formula  symmetry  case  theory  remark  top optical phonon [cm-1]
Cd3Be2SSe4  R3m  -  DFT (PBEsol)  without LO-TO splitting  544
BeZn2  No. 139  -  hybrid DFT (HSE06)  without LO-TO splitting  369
In(O2)F4  C2/m  -  r2SCAN+rVV10  has imaginary modes; without LO-TO splitting  1794
BeAg2GeS4  No. 121  -  hybrid DFT (HSE06)  without LO-TO splitting  557
Ti2Sn  No. 139  +3.6% [001]/[100] shear strain  DFT (PBEsol)  without LO-TO splitting  271
L12 Fe3Ga  Pm-3m  -  optB86b-vdW  without LO-TO splitting  295
VO3  No. 12  -  r2SCAN+rVV10  without LO-TO splitting  1605
TaIr2  No. 141  -  PET-OMat-S (machine-learned potential)  without LO-TO splitting  196
ScMnAl  No. 74  -  MACE-MPA-0 (machine-learned potential)  without LO-TO splitting  337
Hf2TiS6  P-3m1  +2% biaxial strain in the (0001) plane, other dimensions held  r2SCAN+D3(BJ)  without LO-TO splitting  336
C2H3CuN4  No. 14  -  r2SCAN+rVV10  without LO-TO splitting  3559
Tl3Ga9O2S13  No. 174  -  DFT (r2SCAN)  without LO-TO splitting  611
lanthanum nickel borocarbide  No. 139  -  DFT (r2SCAN)  without LO-TO splitting  1256
Mg2ZrNi4Ge  No. 123  -  hybrid DFT (HSE06)  without LO-TO splitting  357
TiO(SO4)  C2/c  -  DFT (r2SCAN)  has imaginary modes; without LO-TO splitting  1282
ordered In0.875Al0.125Sb  No. 216  -  r2SCAN+rVV10  without LO-TO splitting  289